Simulation summary

MgIn2Cl4 [C2/m] was studied in r2SCAN+rVV10, where its conventional cell volume equals 364.1 Å³ and its number of atoms in the cell equals 14.

Ru2HfGe [Fm-3m] was studied in r²SCAN, where its conventional cell volume (Z = 4) equals 240.1 Å³.

Zr7Ti [Immm] was studied in MACE-MPA-0 (machine-learned potential), where its conventional cell volume equals 360.1 Å³ and its number of formula units Z equals 2.

Within PBEsol+D3(BJ), Sr2RbCsCl6 [Cmmm] is found to have a conventional cell volume of 641.7 Å³, a number of atoms in the cell of 20 and a volume per atom of 32.08 Å³.

ZrGeO4 [Cmmm] was studied in r²SCAN, where its conventional cell volume equals 134.0 Å³ and its number of formula units Z equals 2.

ordered Cd0.8Zn0.2S [I-4m2] was studied in PET-MAD-S 1.6+D3(BJ) (machine-learned potential), where its conventional cell volume equals 474.5 Å³ and its number of atoms in the cell equals 20.

Within GGA-PBE, TaMn [Pmmn] (remark: not the ground state) is found to have a conventional cell volume of 62.99 Å³ and a number of formula units Z of 2.

Cu3SnO4 [Fmm2] was studied in GGA-PBEsol, where its conventional cell volume equals 401.0 Å³ and its number of formula units Z equals 4.

Ni2MoZrSi4 [P4mm] was studied in PET-OMat-S (machine-learned potential), where its conventional cell volume equals 113.5 Å³ and its number of atoms in the cell equals 8.

InTlAs2P4Se12 [P1] was studied in MACE-MPA-0 (machine-learned potential), where its conventional cell volume equals 609.5 Å³ and its number of atoms in the cell equals 20.

Within SG4, Sn2Cr [Fddd] is found to have a conventional cell volume (48 atoms) of 889.1 Å³.

Within r²SCAN, AlTa3 [Pm-3n] is found to have a conventional cell volume (8 atoms) of 139.0 Å³ and a volume per atom of 17.38 Å³.

TaWAs3 [C2/m] was studied in GGA-PBEsol, where its conventional cell volume (20 atoms) equals 354.7 Å³.

Rh3W [Pm-3m] was studied in PET-MAD-S 1.6 (machine-learned potential), where its conventional cell volume equals 56.42 Å³, its number of formula units Z equals 1 and its volume per atom equals 14.11 Å³.

CrP [I4/mmm] was studied in DFT-LDA, where its conventional cell volume (4 atoms) equals 51.62 Å³.

ordered WSe1.5S0.5 [Cm] was studied in rev-vdW-DF2, where its conventional cell volume (24 atoms) equals 481.6 Å³ and its volume per atom equals 20.07 Å³.

Within Stillinger-Weber (force field), Zn6CdSe2Te5 [R3m] is found to have a conventional cell volume (hexagonal axes) of 1150 Å³ and a number of atoms in the cell of 42.

LiNa2PO4 [I-42m] was studied in MACE-MPA-0 (machine-learned potential), where its conventional cell volume equals 204.7 Å³ and its number of formula units Z equals 2.

Within r²SCAN, Sn2Ti5B8 [P-3m1] is found to have a conventional cell volume of 165.2 Å³ and a number of formula units Z of 1.

Within r2SCANh, T-TaYO4 [I41/a] is found to have a conventional cell volume of 294.2 Å³ and a number of atoms in the cell of 24.

Within revPBE+D3(BJ), AgO4I [I-42m] is found to have a conventional cell volume (12 atoms) of 199.7 Å³ and a volume per atom of 16.64 Å³.

Within r²SCAN, Nb2TaN3 [P-6m2] is found to have a conventional cell volume (6 atoms) of 64.98 Å³ and a volume per atom of 10.83 Å³.

HfAg2Ba2Se5 [C2/m] was studied in r2SCAN+rVV10, where its conventional cell volume (20 atoms) equals 527.0 Å³.

Within GGA-PBEsol, Mg4Se3Te [Cm] is found to have a conventional cell volume of 444.9 Å³ and a number of atoms in the cell of 16.

Pd3Hf5 [P4/mmm] was studied in vdW-DF-cx, where its conventional cell volume equals 148.8 Å³ and its number of formula units Z equals 1.

Within GFN1-xTB (tight binding), AgW7 [C2/m] is found to have a conventional cell volume of 276.3 Å³ and a number of atoms in the cell of 16.

Within r²SCAN, Al2NaSb2O6F [R32] is found to have a conventional cell volume (hexagonal axes, Z = 3) of 576.4 Å³ and a volume per atom of 16.01 Å³.

Al4CuPt [I422] was studied in EAM (force field), where its conventional cell volume (Z = 2) equals 194.3 Å³.

NiCo3 [I4/mmm] was studied in MEAM (force field), where its conventional cell volume (16 atoms) equals 176.4 Å³ and its volume per atom equals 11.02 Å³.

NiY5Te4 [I4/m] was studied in MACE-MPA-0 (machine-learned potential), where its conventional cell volume equals 567.5 Å³ and its number of formula units Z equals 2.

Within r2SCAN+rVV10, OsK2NCl5 [Pnma] is found to have a conventional cell volume (Z = 4) of 854.6 Å³.

C3H8CoN2O6 [P212121] was studied in r2SCAN+U+rVV10, where its conventional cell volume equals 792.0 Å³ and its number of atoms in the cell equals 80.